First-principles data

According to r2SCAN meta-GGA, Ti4Os5Al in P4/mmm, no. 123 has a total magnetic moment per atom of 0.00 μB per atom.
According to r2SCAN+U, Bi2MnSnO6 in R3, no. 146 has an average on-site IFC (Bi) of 178 N/m, an average on-site IFC (Mn) of 135 N/m, an average on-site IFC (Sn) of 400 N/m and an average on-site IFC (O) of 152 N/m.
At the r2SCAN meta-GGA level, the (110) face of Co9Si4B2 in I-42m, no. 121 shows a work function φ of 5.00 eV.
According to r2SCAN+rVV10, GaGeAsSe in P3m1, no. 156 (at 600 K) has a cutoff frequency for 50% of the phonon heat transport of 54 cm-1 and a cutoff frequency for 90% of the phonon heat transport of 110 cm-1.
According to r2SCAN+rVV10, the Cr(110)–ML PtTe2 interface has an unrelaxed work of adhesion of 2.012 J/m², an interlayer spacing at the contact of 2.39 angstrom, a work function Φ of the contact of 5.055 eV and a sheet-induced vacuum level shift of -0.356 eV.
At the r2SCAN+rVV10 level, K6OS2 in P2_1/c, no. 14 shows a magnitude of e²qQ/h at the S site of 3.84 MHz and a highest nuclear quadrupole resonance frequency of sulfur of 2.16 MHz.
At the r2SCAN meta-GGA level, Sc2Co21B6 in Fm-3m, no. 225 shows a density of 7.93 g/cc.
According to r2SCAN meta-GGA, the (111) face of PtSO4 in C2/c, no. 15 (on: cation) has a CO adsorption energy at a metal or metalloid cation site of -3.15 eV, a H2O adsorption energy at a metal or metalloid cation site of -2.11 eV and a cation-site adsorption energy of CO relative to that of H2O of -1.05 eV.
According to r2SCAN+U, FeInF6 in P-31c, no. 163 (at 300 K) has a cubic-to-harmonic force ratio in percent at classical thermal displacements of 20, a percentage of the inverse lifetime of heat-carrying phonons due to four-phonon collisions of 12 and a coherence contribution to lattice thermal conductivity in percent of 10.
At the DFT (PBEsol) level, SnMgSe2 in Pmc21 shows a cell volume per atom of 29.8 Å³ per atom.
According to r2SCAN meta-GGA, Ba3MgRhO6 in R-3c (remark: may be too low, without LO-TO splitting) has a max. phonon frequency of 600 cm-1.
At the PET-OMat-S (machine-learned potential) level, Ge4C in C2/m, no. 12 shows a lowest zone-center optical phonon frequency (negative if imaginary) of 64.20 cm-1.
At the OFR2 level, P substituting for S (site 2 of 4) in Mg2Cd3S4Se in Imm2 (1 in 20) shows a net magnetic moment of the simulation cell (spin only) of 1 μB and a maximum site-projected spin moment of 0.253 μB.
At the r2SCAN+rVV10 level, C16H12I2N4 in P2_1/c, no. 14 shows an energy spacing of the two uppermost valence bands of 0.00 eV.
At the DFT (PBEsol) level, the (10-10) face of Sc3NiAu2 in P-3m1, no. 164 (12.1 Å film) shows a D(E) averaged from about 0.2 eV below to about 0.2 eV above EF of 0.753 states/eV per atom.
At the r2SCAN meta-GGA level, Ba7Sc(BO3)6 in R-3, no. 148 shows an average on-site IFC (Ba) of 83 N/m, an average on-site IFC (Sc) of 199 N/m, an average on-site IFC (B) of 560 N/m and an average on-site IFC (O) of 261 N/m.
According to r2SCAN+D3(BJ)+SOC, Ca4Ag2ZnGa in R-3m, no. 166 has a D(E) averaged from about 0.2 eV below to about 0.2 eV above EF of 0.515 states/eV per atom.
At the r2SCAN meta-GGA level, Zr_Ga in melt-quenched amorphous Ga0.4O0.6 (mean over sites) (remark: the same calculation in HSE06 failed its lab check; a learned potential made the glass; only 2 of 6 sites gave a value) shows a transition level ε(+1/-1) measured from the VBM of 3.20 eV.
At the DD-RSH-CAM level, W on Ga's site in zinc-blende GaAs in F-43m shows a zero-phonon line for hole capture in charge state 0 of 1.02 eV, a structural relaxation energy after a defect of charge 0 captures a hole of 0.11 eV, a photoluminescence peak energy for radiative recombination of a valence-band hole with the defect in charge state 0 of 0.91 eV and an emission FWHM at room temperature for hole capture in charge state 0 of 0.18 eV.
According to HSE06 hybrid DFT, Li3Ga5N6 in R3m, no. 160 has a calculated bandgap energy of 2.97 eV.
According to r2SCAN+rVV10, Dy2GeI2 in P-3m1, no. 164 (remark: 4f levels left out) has a calculated direct band gap of 0.66 eV, a calculated band gap including spin-orbit coupling of 0.15 eV and a calculated direct band gap with SOC of 0.64 eV.
According to r2SCAN meta-GGA, Sr3P2S8 in P-3m1, no. 164 has a P–S nearest-neighbor distance of 2.00 angstrom and a Sr–S nearest-neighbor distance of 2.90 angstrom.
At the r2SCAN meta-GGA level, ScHf4Se8 in R-3m, no. 166 (remark: metallic, and in good metals electrons carry most of the heat) shows a bulk-to-shear modulus ratio of 1.46, a vl of 3.88 km/s, a transverse elastic wave velocity vt of 2.32 km/s, a Debye-averaged speed of sound of 2.57 km/s, a T_Debye of 267 K and a κph,min of 0.58 W/m·K.
According to DFT (PBEsol), ZnHg2STe2 in P3m1, no. 156 has a cell volume per atom of 29.3 Å³ per atom.